Calculated properties

With r2SCAN meta-GGA, we obtain for Bi₂Si₃O₉ in P6₃/m, #176 a hole polaron level above the VBM of 1.60 eV and an E_ST(h⁺) of 0.311 eV.